{"compound": "Y3Ag2Zn9", "space_group": "#71", "system": "(100)-oriented surface, Y3Ag2Zn9 termination above Y3Ag2Zn9", "method": "DFT (r2SCAN)", "outer atoms move out from slab middle (Ag) [Å]": -0.16}
{"compound": "BaTeO3", "space_group": "P21/m", "system": "(001) surface, ending in O over Te", "method": "DFT (r2SCAN)", "outer atoms move out from slab middle (O) [Å]": -0.28}